{"formula": "Li7 Nb1 O6", "sg": "R3", "case": "H_i", "xc": "r2SCAN with HSE06 band edges", "remark": "further charges may be stable; The perfect crystal gains by a distortion that a defect or a carrier set off in another calculation, so it is probably unstable at 0 K, and these numbers are for the undistorted form", "zero-phonon line (ZPL) for hole capture at q = -1 [eV]": 4.23, "structural relaxation energy after a defect of charge -1 captures a hole [eV]": 2.83, "photoluminescence peak energy for radiative recombination of a valence-band hole with the defect in charge state -1 [eV]": 1.39, "300 K emission peak width (FWHM) for capture of a VBM hole by the -1 charge state [eV]": 0.99}
{"formula": "BiCuS2", "sg": "Pnma", "case": "Ni on Cu's site", "xc": "r2SCAN+rVV10 with HSE06 band edges", "ZPL position for electron capture by a center of charge +1 [eV]": 0.67, "lattice relaxation energy for electron capture by the +1 charge state [eV]": 0.13, "⟨ħω⟩ (e⁻ capture, initial q = +1) [meV]": 20, "S (Huang–Rhys, lower bound) for e⁻ capture at q = +1": 6.6, "configuration-coordinate crossing-point barrier for electron capture by the +1 charge state [eV]": 0.54, "emission peak energy for radiative electron capture in charge state +1 [eV]": 0.54}
{"formula": "Ag2 Ge1 S4 Sn1", "sg": "Pmn2_1", "case": "V_S, 4b (0.2, 0.19, 0.59)", "xc": "r2SCAN with HSE06 band edges", "remark": "further charges may be stable", "ZPL position for electron capture by a center of charge +2 [eV]": 1.54, "lattice relaxation energy for electron capture by the +2 charge state [eV]": 0.66, "⟨ħω⟩ (e⁻ capture, initial q = +2) [meV]": 27, "S (Huang–Rhys, lower bound) for e⁻ capture at q = +2": 24.6, "configuration-coordinate crossing-point barrier for electron capture by the +2 charge state [eV]": 0.29, "emission peak energy for radiative electron capture in charge state +2 [eV]": 0.88}
{"formula": "4H-carborundum", "case": "Sc_C, 2b site (1/3, 2/3, 0.44)", "xc": "HSE06 hybrid DFT", "remark": "further charges may be stable", "zero-phonon line (ZPL) for hole capture at q = -1 [eV]": 2.94, "structural relaxation energy after a defect of charge -1 captures a hole [eV]": 0.48, "mean phonon energy of the q → q + 1 hole-capture transition with q = -1 [meV]": 46, "Huang–Rhys factor (lower bound) for hole capture in the -1 charge state": 10.4, "classical hole capture barrier from the configuration coordinate diagram (initial charge -1) [eV]": 3.15, "photoluminescence peak energy for radiative recombination of a valence-band hole with the defect in charge state -1 [eV]": 2.46}
{"formula": "Mg3HgSe4", "sg": "Pmn21", "case": "Se on Hg's site", "xc": "r2SCAN+rVV10 with HSE06 band edges", "zero-phonon line (ZPL) for hole capture at q = -2 [eV]": 1.79, "structural relaxation energy after a defect of charge -2 captures a hole [eV]": 0.59, "photoluminescence peak energy for radiative recombination of a valence-band hole with the defect in charge state -2 [eV]": 1.20, "300 K emission peak width (FWHM) for capture of a VBM hole by the -2 charge state [eV]": 0.42}
{"formula": "Al17 N3 O21", "sg": "P1", "case": "V_N, position 1a, x/a = 0.86, y/b = 0.09, z/c = 0.84", "xc": "r2SCAN with HSE06 band edges", "remark": "further charges may be stable", "ZPL position for electron capture by a center of charge +2 [eV]": 4.05, "⟨ħω⟩ (e⁻ capture, initial q = +2) [meV]": 71, "emission peak energy for radiative electron capture in charge state +2 [eV]": 2.67}
{"formula": "lapieite (CuNiSbS3)", "case": "Ni_Sb", "xc": "r2SCAN with HSE06 band edges", "remark": "further charges may be stable", "ZPL position for electron capture by a center of charge 0 [eV]": 0.74, "lattice relaxation energy for electron capture by the 0 charge state [eV]": 0.23, "⟨ħω⟩ (e⁻ capture, initial q = 0) [meV]": 27, "S (Huang–Rhys, lower bound) for e⁻ capture at q = 0": 8.2, "configuration-coordinate crossing-point barrier for electron capture by the 0 charge state [eV]": 0.30, "emission peak energy for radiative electron capture in charge state 0 [eV]": 0.52}
{"formula": "polar orthorhombic hafnium(IV) oxide", "sg": "Pca2_1", "case": "Ta_Hf", "xc": "HSE06 hybrid DFT", "remark": "further charges may be stable", "zero-phonon line (ZPL) for hole capture at q = 0 [eV]": 4.57, "structural relaxation energy after a defect of charge 0 captures a hole [eV]": 0.94, "mean phonon energy of the q → q + 1 hole-capture transition with q = 0 [meV]": 77, "Huang–Rhys factor (lower bound) for hole capture in the 0 charge state": 12.3, "classical hole capture barrier from the configuration coordinate diagram (initial charge 0) [eV]": 3.48, "photoluminescence peak energy for radiative recombination of a valence-band hole with the defect in charge state 0 [eV]": 3.63}
{"formula": "Al1 Bi1 Ni2 Ti2", "sg": "I-42d", "case": "V_Bi", "xc": "r2SCAN with HSE06 band edges", "zero-phonon line (ZPL) for hole capture at q = 0 [eV]": 0.46, "structural relaxation energy after a defect of charge 0 captures a hole [eV]": 0.06, "photoluminescence peak energy for radiative recombination of a valence-band hole with the defect in charge state 0 [eV]": 0.40, "300 K emission peak width (FWHM) for capture of a VBM hole by the 0 charge state [eV]": 0.13}
{"formula": "Li7TaO6", "sg": "R3", "case": "Er on Li's site, site 3a at 0 0 0", "xc": "r2SCAN with HSE06 band edges", "remark": "further charges may be stable", "zero-phonon line (ZPL) for hole capture at q = +1 [eV]": 4.87, "structural relaxation energy after a defect of charge +1 captures a hole [eV]": 1.28, "mean phonon energy of the q → q + 1 hole-capture transition with q = +1 [meV]": 73, "Huang–Rhys factor (lower bound) for hole capture in the +1 charge state": 17.5, "classical hole capture barrier from the configuration coordinate diagram (initial charge +1) [eV]": 2.51, "photoluminescence peak energy for radiative recombination of a valence-band hole with the defect in charge state +1 [eV]": 3.59}
{"formula": "stibioclaudetite (SbAsO3)", "case": "Cl_O, 4e (0.02, 0.59, 0.67)", "xc": "r2SCAN+rVV10 with HSE06 band edges", "remark": "further charges may be stable", "zero-phonon line (ZPL) for hole capture at q = -1 [eV]": 2.67, "structural relaxation energy after a defect of charge -1 captures a hole [eV]": 1.35, "mean phonon energy of the q → q + 1 hole-capture transition with q = -1 [meV]": 31, "classical hole capture barrier from the configuration coordinate diagram (initial charge -1) [eV]": 0.32, "photoluminescence peak energy for radiative recombination of a valence-band hole with the defect in charge state -1 [eV]": 1.32, "300 K emission peak width (FWHM) for capture of a VBM hole by the -1 charge state [eV]": 0.66}
{"formula": "Ruddlesden-Popper rubidium tetrachlorocadmate", "case": "Cd_i", "xc": "r2SCAN+rVV10 with HSE06 band edges", "remark": "further charges may be stable", "zero-phonon line (ZPL) for hole capture at q = 0 [eV]": 2.77, "structural relaxation energy after a defect of charge 0 captures a hole [eV]": 1.45, "mean phonon energy of the q → q + 1 hole-capture transition with q = 0 [meV]": 15, "Huang–Rhys factor (lower bound) for hole capture in the 0 charge state": 98.2, "classical hole capture barrier from the configuration coordinate diagram (initial charge 0) [eV]": 0.30, "photoluminescence peak energy for radiative recombination of a valence-band hole with the defect in charge state 0 [eV]": 1.32}
{"formula": "BaAu2SnS4", "sg": "C2221", "case": "Cr on Sn's site", "xc": "r2SCAN+rVV10 with HSE06 band edges", "remark": "further charges may be stable", "zero-phonon line (ZPL) for hole capture at q = -1 [eV]": 0.79, "structural relaxation energy after a defect of charge -1 captures a hole [eV]": 0.42, "mean phonon energy of the q → q + 1 hole-capture transition with q = -1 [meV]": 20, "Huang–Rhys factor (lower bound) for hole capture in the -1 charge state": 21.2, "classical hole capture barrier from the configuration coordinate diagram (initial charge -1) [eV]": 0.08, "photoluminescence peak energy for radiative recombination of a valence-band hole with the defect in charge state -1 [eV]": 0.37}
{"formula": "ordered Cd0.5Zn0.5Te", "sg": "R3m", "case": "Te_Zn", "xc": "r2SCAN+rVV10 with HSE06 band edges", "zero-phonon line (ZPL) for hole capture at q = -1 [eV]": 1.16, "structural relaxation energy after a defect of charge -1 captures a hole [eV]": 0.65, "mean phonon energy of the q → q + 1 hole-capture transition with q = -1 [meV]": 10, "Huang–Rhys factor (lower bound) for hole capture in the -1 charge state": 68.3, "classical hole capture barrier from the configuration coordinate diagram (initial charge -1) [eV]": 0.10, "photoluminescence peak energy for radiative recombination of a valence-band hole with the defect in charge state -1 [eV]": 0.50}
{"formula": "SrCaNF", "sg": "R3m", "case": "F vacancy", "xc": "r2SCAN with HSE06 band edges", "ZPL position for electron capture by a center of charge +1 [eV]": 1.60, "lattice relaxation energy for electron capture by the +1 charge state [eV]": 0.51, "⟨ħω⟩ (e⁻ capture, initial q = +1) [meV]": 43, "S (Huang–Rhys, lower bound) for e⁻ capture at q = +1": 12.1, "configuration-coordinate crossing-point barrier for electron capture by the +1 charge state [eV]": 0.57, "emission peak energy for radiative electron capture in charge state +1 [eV]": 1.08}
{"formula": "Ga1 N1 O2 Zn2", "sg": "Cmc2_1", "case": "C_O", "xc": "r2SCAN with HSE06 band edges", "remark": "further charges may be stable", "ZPL position for electron capture by a center of charge +1 [eV]": 1.45, "lattice relaxation energy for electron capture by the +1 charge state [eV]": 0.45, "⟨ħω⟩ (e⁻ capture, initial q = +1) [meV]": 54, "S (Huang–Rhys, lower bound) for e⁻ capture at q = +1": 8.4, "configuration-coordinate crossing-point barrier for electron capture by the +1 charge state [eV]": 0.55, "emission peak energy for radiative electron capture in charge state +1 [eV]": 1.00}
{"formula": "Ca2 Ge7 O16", "sg": "P-4b2", "case": "V_Ca", "xc": "r2SCAN with HSE06 band edges", "remark": "further charges may be stable", "ZPL position for electron capture by a center of charge -1 [eV]": 3.04, "lattice relaxation energy for electron capture by the -1 charge state [eV]": 1.34, "⟨ħω⟩ (e⁻ capture, initial q = -1) [meV]": 62, "S (Huang–Rhys, lower bound) for e⁻ capture at q = -1": 21.7, "configuration-coordinate crossing-point barrier for electron capture by the -1 charge state [eV]": 0.54, "emission peak energy for radiative electron capture in charge state -1 [eV]": 1.70}
{"formula": "α-V2O5", "sg": "Pmmn", "case": "O vacancy, site 4e at 0.25 0.1 0.49", "xc": "HSE06 hybrid DFT", "remark": "further charges may be stable", "zero-phonon line (ZPL) for hole capture at q = +1 [eV]": 1.83, "structural relaxation energy after a defect of charge +1 captures a hole [eV]": 0.76, "mean phonon energy of the q → q + 1 hole-capture transition with q = +1 [meV]": 96, "Huang–Rhys factor (lower bound) for hole capture in the +1 charge state": 7.9, "classical hole capture barrier from the configuration coordinate diagram (initial charge +1) [eV]": 0.37, "photoluminescence peak energy for radiative recombination of a valence-band hole with the defect in charge state +1 [eV]": 1.07}
{"formula": "K1 La1 Na1 Nb1 O5", "sg": "P4/nmm", "case": "V_O, 8j, frac. coords. 0.02 0.02 0.68", "xc": "r2SCAN with HSE06 band edges", "remark": "further charges may be stable", "zero-phonon line (ZPL) for hole capture at q = +1 [eV]": 3.46, "structural relaxation energy after a defect of charge +1 captures a hole [eV]": 1.52, "mean phonon energy of the q → q + 1 hole-capture transition with q = +1 [meV]": 47, "Huang–Rhys factor (lower bound) for hole capture in the +1 charge state": 32.5, "classical hole capture barrier from the configuration coordinate diagram (initial charge +1) [eV]": 0.61, "photoluminescence peak energy for radiative recombination of a valence-band hole with the defect in charge state +1 [eV]": 1.93}
{"formula": "ilmenite-type ZnSnO3", "sg": "R-3", "case": "N on O's site", "xc": "r2SCAN with HSE06 band edges", "zero-phonon line (ZPL) for hole capture at q = -1 [eV]": 2.29, "structural relaxation energy after a defect of charge -1 captures a hole [eV]": 0.82, "mean phonon energy of the q → q + 1 hole-capture transition with q = -1 [meV]": 46, "Huang–Rhys factor (lower bound) for hole capture in the -1 charge state": 17.9, "classical hole capture barrier from the configuration coordinate diagram (initial charge -1) [eV]": 0.66, "photoluminescence peak energy for radiative recombination of a valence-band hole with the defect in charge state -1 [eV]": 1.47}
{"formula": "SrMoO4", "sg": "P21/c", "case": "Ho on Sr's site", "xc": "r2SCAN with HSE06 band edges", "zero-phonon line (ZPL) for hole capture at q = 0 [eV]": 4.77, "structural relaxation energy after a defect of charge 0 captures a hole [eV]": 1.37, "mean phonon energy of the q → q + 1 hole-capture transition with q = 0 [meV]": 62, "classical hole capture barrier from the configuration coordinate diagram (initial charge 0) [eV]": 2.10, "photoluminescence peak energy for radiative recombination of a valence-band hole with the defect in charge state 0 [eV]": 3.40, "300 K emission peak width (FWHM) for capture of a VBM hole by the 0 charge state [eV]": 0.75}
{"formula": "scheelite SrWO4", "sg": "I41/a", "case": "La on Sr's site", "xc": "r2SCAN with HSE06 band edges", "remark": "further charges may be stable", "zero-phonon line (ZPL) for hole capture at q = 0 [eV]": 4.65, "structural relaxation energy after a defect of charge 0 captures a hole [eV]": 1.04, "mean phonon energy of the q → q + 1 hole-capture transition with q = 0 [meV]": 82, "Huang–Rhys factor (lower bound) for hole capture in the 0 charge state": 12.7, "classical hole capture barrier from the configuration coordinate diagram (initial charge 0) [eV]": 3.15, "photoluminescence peak energy for radiative recombination of a valence-band hole with the defect in charge state 0 [eV]": 3.62}
{"formula": "chalcopyrite In0.5Ga0.5P", "case": "P_i", "xc": "r2SCAN with HSE06 band edges", "zero-phonon line (ZPL) for hole capture at q = 0 [eV]": 0.99, "structural relaxation energy after a defect of charge 0 captures a hole [eV]": 0.76}
{"formula": "tungstia", "sg": "P2_1/c", "case": "Cu_i", "xc": "r2SCAN with HSE06 band edges", "remark": "further charges may be stable", "zero-phonon line (ZPL) for hole capture at q = +1 [eV]": 1.96, "structural relaxation energy after a defect of charge +1 captures a hole [eV]": 0.83, "photoluminescence peak energy for radiative recombination of a valence-band hole with the defect in charge state +1 [eV]": 1.14, "300 K emission peak width (FWHM) for capture of a VBM hole by the +1 charge state [eV]": 0.54}